DFT results

| Formula | Symmetry | System | Functional | Remark | Result |
|---|---|---|---|---|---|
| tetragonal Cd3BeS4 | I-42m | - | a model fitted to full electron-phonon transport (PBEsol, on bands fitted to HSE06's) | - | best power factor with electrons, as a mean over directions, by a model fitted to full matrix elements 4.0 μW/(cm K²) |
| 2H-VSe2 | P63/mmc | - | r2SCAN+rVV10 | - | net magnetic moment 0.0 μB/atom |
| orthorhombic Sc3GeC | Cmcm | - | r²SCAN | - | calculated band gap 0.0 eV |
| orthorhombic FrAuNpSe3 | Cmcm | - | r2SCAN+rVV10 | - | field gradient Vzz (Fr) 15.9 ×10²¹ V/m²; field gradient's asymmetry (Fr) 0.50 |
| triclinic C10H13NOS | P-1 | - | r2SCAN+rVV10 | - | electron density of states mass 4.9 m_e; effective density of conduction states at 300 K 2.7e+20 per cm³; distance to the next conduction band 0.14 eV; hole mass 2.3 m_e; hole density of states mass 3.9 m_e; effective density of valence states at 300 K 2e+20 per cm³ |
| bixbyite Dy2O3 | - | Pm at the Dy position (Pm_Dy), site 24d at 0.28 0 0.25, in the growth that favours it most | r2SCAN with HSE06 band edges | - | formation energy with Fermi level at valence band top (charge 0) 0.01 eV; formation energy with Fermi level at valence band top (charge -1) 5.33 eV; formation energy with Fermi level at valence band top (charge -2) 11.11 eV |
| tetragonal Zr2TaZn | P4/mmm | - | r²SCAN | - | states at the Fermi level per eV per atom of its element (Zr 4d) 0.97; states at the Fermi level per eV per atom of its element (Ta 5d) 1.27; states at the Fermi level per eV per atom of its element (Zn 3d) 0.018 |
| rhombohedral InGa6P7 | R3m | +1% biaxial strain in the (0001) plane | MACE-MPA-0 (machine-learned potential) | without LO-TO splitting | highest zone-center phonon frequency 361 cm-1 |